crystal, symmetry, measured, functional, incompressibility [GPa]
MnSc6As2, "P-62m, hexagonal", -, r2SCAN meta-GGA, 75
HfPo, "P6_3/mmc, hexagonal", -, GGA-PBEsol, 89
PdH, Fm-3m, "bulk modulus 130 GPa (298 K, DAC XRD compression)", r2SCAN+D3, 196
BaCu2Te2Se6, P-1, -, r2SCAN+rVV10, 23